DFT results

r²SCAN predicts that Cu3PtZr4 (space group #25) has an energy above the hull (EAH) of 35 meV atom⁻¹, a cohesive energy of 5.41 eV atom⁻¹, a density of states at the Fermi level of 0.73 per eV per atom, a bare electronic specific heat coefficient γ of 13.76 mJ/(mol K²), a density ρ of 8.65 g/cm³ and a ΔEf with SOC of -0.391 eV atom⁻¹.
r²SCAN predicts that AgCoZn6 (space group #25) has an energy above the hull (EAH) of 58 meV atom⁻¹, a cohesive energy of 2.06 eV atom⁻¹, a density of states at the Fermi level of 0.33 per eV per atom, a bare electronic specific heat coefficient γ of 6.16 mJ/(mol K²) and a density ρ of 8.40 g/cm³.
r²SCAN gives FeHf2Rh (space group #123) an energy above the hull (EAH) of 40 meV atom⁻¹, a cohesive energy of 6.24 eV atom⁻¹, a density of states at the Fermi level of 0.52 per eV per atom, a bare electronic specific heat coefficient γ of 4.84 mJ/(mol K²), a density ρ of 12.94 g/cm³ and a ΔEf with SOC of -0.542 eV atom⁻¹.
r²SCAN predicts that IrMg6PdSr2 (space group #225) has an energy above the hull (EAH) of 71 meV atom⁻¹, a cohesive energy of 2.77 eV atom⁻¹, a density of states at the Fermi level of 0.44 per eV per atom, a bare electronic specific heat coefficient γ of 10.5 mJ/(mol K²), a density ρ of 3.92 g/cm³ and a ΔEf with SOC of -0.260 eV atom⁻¹.
r2SCAN+rVV10 predicts that Y6Se5 (space group C2/m) has an energy above the hull (EAH) of 10 meV atom⁻¹, a cohesive energy of 5.44 eV atom⁻¹, a density of states at the Fermi level of 0.50 per eV per atom, a bare electronic specific heat coefficient γ of 13.1 mJ/(mol K²) and a density ρ of 5.61 g/cm³.
r²SCAN gives Zr3Zn4Sn2 (space group C2/m) an energy above the hull (EAH) of 25 meV atom⁻¹, a cohesive energy of 3.68 eV atom⁻¹, a density of states at the Fermi level of 0.19 per eV per atom, a bare electronic specific heat coefficient γ of 4.05 mJ/(mol K²), a density ρ of 7.60 g/cm³ and a ΔEf with SOC of -0.402 eV atom⁻¹.
r²SCAN gives Ga3La3Pt2 (space group #63) an energy above the hull (EAH) of 52 meV atom⁻¹, a cohesive energy of 4.95 eV atom⁻¹, a density of states at the Fermi level of 0.66 per eV per atom, a bare electronic specific heat coefficient γ of 12.48 mJ/(mol K²), a density ρ of 8.63 g/cm³ and a ΔEf with SOC of -0.986 eV atom⁻¹.
r²SCAN gives AuInPd3Sr (space group #187) an energy above the hull (EAH) of 31 meV atom⁻¹, a cohesive energy of 3.94 eV atom⁻¹, a density of states at the Fermi level of 0.33 per eV per atom, a bare electronic specific heat coefficient γ of 4.74 mJ/(mol K²), a density ρ of 9.74 g/cm³ and a ΔEf with SOC of -0.620 eV atom⁻¹.
r²SCAN predicts that InRh6Zn5 (space group #71) has an energy above the hull (EAH) of 4 meV atom⁻¹, a cohesive energy of 3.99 eV atom⁻¹, a density of states at the Fermi level of 0.42 per eV per atom, a bare electronic specific heat coefficient γ of 11.9 mJ/(mol K²) and a density ρ of 10.59 g/cm³.
r²SCAN predicts that Al5SrY4 (space group #123) has an energy above the hull (EAH) of 95 meV atom⁻¹, a cohesive energy of 3.99 eV atom⁻¹, a density of states at the Fermi level of 0.40 per eV per atom, a bare electronic specific heat coefficient γ of 9.5 mJ/(mol K²) and a density ρ of 3.89 g/cm³.
r²SCAN gives Au2Ba6Pd (space group #14) an energy above the hull (EAH) of 16 meV atom⁻¹, a cohesive energy of 3.09 eV atom⁻¹, a density of states at the Fermi level of 0.83 per eV per atom, a bare electronic specific heat coefficient γ of 17.64 mJ/(mol K²), a density ρ of 5.49 g/cm³ and a ΔEf with SOC of -0.511 eV atom⁻¹.
r²SCAN gives Ca8Mg2Pt (space group #12) an energy above the hull (EAH) of 59 meV atom⁻¹, a cohesive energy of 2.56 eV atom⁻¹, a density of states at the Fermi level of 1.01 per eV per atom, a bare electronic specific heat coefficient γ of 26.2 mJ/(mol K²), a density ρ of 2.50 g/cm³ and a ΔEf with SOC of -0.206 eV atom⁻¹.
r²SCAN gives Ag4BiSb (space group F-43m) an energy above the hull (EAH) of 154 meV atom⁻¹, a cohesive energy of 2.57 eV atom⁻¹, a density of states at the Fermi level of 0.31 per eV per atom, a bare electronic specific heat coefficient γ of 4.44 mJ/(mol K²), a density ρ of 9.93 g/cm³ and a ΔEf with SOC of 0.158 eV atom⁻¹.
r²SCAN predicts that Sr4AgSn8 (space group Pmm2) has an energy above the hull (EAH) of 116 meV atom⁻¹, a cohesive energy of 3.22 eV atom⁻¹, a density of states at the Fermi level of 0.52 per eV per atom, a bare electronic specific heat coefficient γ of 16.0 mJ/(mol K²), a density ρ of 5.72 g/cm³ and a ΔEf with SOC of -0.448 eV atom⁻¹.
r²SCAN gives La3Mg2Pd3In (space group Amm2) an energy above the hull (EAH) of 1 meV atom⁻¹, a cohesive energy of 4.06 eV atom⁻¹, a density of states at the Fermi level of 0.67 per eV per atom, a bare electronic specific heat coefficient γ of 14.13 mJ/(mol K²) and a density ρ of 6.87 g/cm³.
r²SCAN gives Au4Ga8SiSr (space group #99) an energy above the hull (EAH) of 8 meV atom⁻¹, a cohesive energy of 3.40 eV atom⁻¹, a density of states at the Fermi level of 0.31 per eV per atom, a bare electronic specific heat coefficient γ of 10.4 mJ/(mol K²), a density ρ of 8.92 g/cm³ and a ΔEf with SOC of -0.361 eV atom⁻¹.